Crystal & Symmetry & Case & Functional & Result \\
\hline
ordered Sc$_{0.5}$Al$_{0.5}$N & R$\bar{3}$m, #166 & +3% biaxial strain in the (0001) plane, other dimensions held & r2SCAN & elastic strain energy 31.16 meV per atom; average in-plane stress (tensile positive) 16.20 GPa \\
BeZn2STe2 & P63mc & -3% biaxial strain in the (11-20) plane & PBEsol & elastic strain energy 15.69 meV per atom; average in-plane stress (tensile positive) -3.586 GPa \\
Ag$_{2}$O$_{3}$ & Fdd2, #43 & -1.5% uniaxial strain along [001] & PBEsol & elastic strain energy 0.313 meV per atom; uniaxial stress (tension positive) -0.543 GPa \\
TaW$_{5}$Mo$_{4}$ & P4/mmm, #123 & -1.5% biaxial strain in the (001) plane & EAM (force field) & elastic strain energy 11.21 meV per atom; average in-plane stress (tensile positive) -7.457 GPa \\